Fe-Rh-Pt compound FeRhPt₆ (P4/mmm, tetragonal) / r2SCAN + SOC / μ_orb of Fe (spins ∥ c): 0.048 Bohr magnetons / μ_orb of Rh (spins ∥ c): 0.017 Bohr magnetons / orbital moment of Fe for a-axis magnetisation: 0.075 Bohr magnetons / orbital moment of Rh for a-axis magnetisation: 0.038 Bohr magnetons
Co-Ni-Zn compound CoNi₄Zn₃ (P4/mmm, tetragonal) / r2SCAN + SOC / μ_orb of Co (spins ∥ c): 0.084 Bohr magnetons / orbital moment of Co for a-axis magnetisation: 0.078 Bohr magnetons